DFT results

formula  symmetry  functional  result
trigonal LiCaSc8B8O3N3  P3m1, No. 156  GGA-PBEsol  conventional cell volume 252.5 Å³; number of formula units Z 1
monoclinic Tl2BaThSe4  P2/m, No. 10  r²SCAN+rVV10  conventional cell volume (Z = 1) 263.9 Å³
GeSiN2O  Cm  GGA-PBE  conventional cell volume (10 atoms) 132.9 Å³
orthorhombic InGaAsSb  Pmm2, No. 25  BLYP  conventional cell volume 128.3 Å³; number of formula units Z 1
rhombohedral CdTe (cadmium telluride)  R3m, No. 160  HSE06+D3  conventional cell volume (hexagonal axes) 1004 Å³; number of formula units Z 15
Lu2PdAg  Fm-3m  GGA-PBEsol  conventional cell volume (16 atoms) 327.0 Å³
trigonal InGaAlAs3  P3m1, No. 156  GGA-PBE  conventional cell volume 153.5 Å³; number of atoms in the cell 6
tetragonal CsLiCdTe2  I-4m2, No. 119  MACE-MPA-0+D3(BJ) (machine-learned potential)  conventional cell volume (Z = 2) 334.2 Å³
monoclinic Y2ScIn3Te6  C2/m, No. 12  r²SCAN+rVV10  conventional cell volume 773.3 Å³; number of formula units Z 2; volume per atom 32.22 Å³
NaCl-type barium oxide  -  MACE-MPA-0 (machine-learned potential)  conventional cell volume 174.8 Å³; number of formula units Z 4
cubic ScRh2Pb  Fm-3m, No. 225  GGA-PBEsol  conventional cell volume 269.0 Å³; number of atoms in the cell 16; volume per atom 16.81 Å³
cubic HfCuZn2  F-43m, No. 216  PET-OMat-S (machine-learned potential)  conventional cell volume 245.6 Å³; number of atoms in the cell 16